Simulation summary

Calculations on FePtNi$_4$ (space group Cmmm, No. 65) ((100) plane strained biaxially by +3%) with DFT-PBEsol yield a density of states within about 0.2 eV of the Fermi energy of 1.066 states/eV per atom, a spin polarization around the Fermi energy of -64.92 %, a maximum local spin moment of 2.906 μ_B, an elastic strain energy of 15.81 meV/atom and a mean in-plane stress σ$_∥$ (positive = tensile) of 6.880 GPa.